Simulation summary

According to r2SCAN with HSE06 band edges, interstitial Hf in Lu4Hf3O12 (space group P-1) has an unpaired-electron count n_unp at a net charge of +4 of 0.00, an unpaired-electron count n_unp at a net charge of +3 of 1, an unpaired-electron count n_unp at a net charge of +2 of 0.00, an unpaired-electron count n_unp at a net charge of +1 of 1, an unpaired-electron count n_unp at a net charge of 0 of 2 and an unpaired-electron count n_unp at a net charge of -1 of 1.

According to r²SCAN, Zn₃In₂O₄ (space group R3̄m, No. 166) has a cell volume per atom of 14.3 A^3/atom.

According to r²SCAN, Mg₄Zn₂Ga₅ (space group P2/m, No. 10) (remark: metallic, and in good metals electrons carry most of the heat) has a Pugh ratio (K/G) of 2.60, a longitudinal acoustic velocity of 4.29 km/s, a transverse speed of sound of 2.16 km/s, an average elastic wave velocity vm of 2.43 km/s, a ΘD of 277 K and a glass limit of κ_lat of 0.70 W/m·K.

According to r2SCAN+rVV10, Pb₇PoBr₁₂ (space group R3̄, No. 148) has a formation energy relative to the convex hull of 70 meV atom⁻¹, a cohesive energy (E_coh) of 3.01 eV atom⁻¹, a density of 5.64 g/cm^3 and a ΔEf with SOC of -0.813 eV atom⁻¹.